Simulation summary

## Li3MgPb4 in Im-3m
PBEsol with the coupling to phonons, with spin-orbit coupling results
Sommerfeld coefficient γ, with spin-orbit coupling: 14.70 mJ/(mol K²)